r2SCAN+rVV10 gives TlInSb2 (I-42d) a total magnetization per formula unit of 0.00 μ_B. r2SCANh predicts that Ag48HgS23 (Amm2) has a net magnetic moment of 0.00 μB per formula unit. r2SCAN+rVV10 predicts that Gd2PdAuSe5 (P1) (remark: the magnetic order is undecided) has a total spin moment per formula unit of 14.06 μB. AM05 predicts that WAl4 (Cm) has a total spin moment of 0.00 μB per formula unit. r2SCAN+D4 predicts that BiRhS (P213) has a net magnetic moment of 0.00 μB/formula unit. DFT (PBE) gives SrSmNiO4 (I4mm) (remark: 4f moments left out) a total magnetic moment of 0.00 μB/formula unit. rev-vdW-DF2 predicts that CoNiCu3Al5 (P4mm) (remark: another spin order may be lower) has a total magnetization per formula unit of 0.55 μ_B. r2SCAN meta-GGA gives La2ScAl (P4mm) a magnetic moment of 0.00 μB per formula unit. HSE06 hybrid DFT predicts that Cs2MnF5 (P4/mmm) has a total spin moment of 0.00 μB per formula unit. r2SCANh gives Ac3CdP3Te (R3m) a total magnetization per formula unit of 0.00 μ_B. r2SCAN+U predicts that KNiP3O9 (R3) (remark: the magnetic order is undecided) has a magnetic moment per formula unit of 2.00 μB. r2SCAN meta-GGA gives HfCrRh14 (P4/mmm) a magnetic moment per formula unit of 0.00 μB. r2SCAN meta-GGA gives Hf5NbC6 (P3112) a net moment per formula unit of 0.00 μB. r2SCAN meta-GGA gives Y5Co4Al3 (Pmc2_1) a total spin moment of 0.00 μB per formula unit. r2SCAN meta-GGA predicts that Ag3SbS3 (R3) has a magnetic moment per formula unit of 0.00 μB. r2SCAN meta-GGA gives YZrSn (I4/mmm) a total moment μ_tot of 1.52 μB per formula unit. SOGGA gives Cu5Co6Ga (Cmmm) (remark: another spin order may be lower) a total spin moment of 9.36 μB/formula unit. r2SCAN meta-GGA predicts that SrAgF4 (I4/mcm) (remark: the magnetic order is undecided) has a total magnetic moment of 1.00 μB per formula unit. r2SCAN+rVV10 predicts that Ba2SnSe3F2 (Pnma) has a total moment μ_tot of 0.00 μB per formula unit. r2SCAN+rVV10 gives Ba2Mn2Sb2O (P6_3/mmc) a total spin moment of 0.00 μB per formula unit. r2SCAN meta-GGA gives La2EuH8 (Immm) a total spin moment of 7.00 μB/formula unit. r2SCAN+rVV10 gives Y2HgSe4 (P2/c) a net magnetic moment of 0.00 μB per formula unit. r2SCAN+rVV10 gives Tl2TeI4 (I4/mmm) a total spin moment per formula unit of 0.00 μB. r2SCAN+rVV10 predicts that TlNd5Se4 (I4/m) (remark: 4f moments left out) has a net moment of 0.00 μB/formula unit.